DFT results

r2SCAN+rVV10 with HSE06 band edges predicts that the Fm-3m Pd (100)/I23 Bi12GeO20 (100) interface (remark: this method failed a lab check: a barrier's change between two metals on one substrate) has a ΦBp of 2.00 eV.
r2SCAN with HSE06 band edges predicts that the largely disordered HfPt–a-HfO2 interface (remark: a learned potential made the glass; doubtful) has a ΦBp of 4.363 eV.
r2SCAN with HSE06 band edges predicts that the Ti3Zr–a-SiO2 interface (remark: a learned potential made the glass; doubtful) has a ΦBp of 5.48 eV.
r2SCAN with HSE06 band edges predicts that the LaTa–a-HfSiO4 interface (remark: a learned potential made the glass; doubtful) has a ΦBp of 5.04 eV.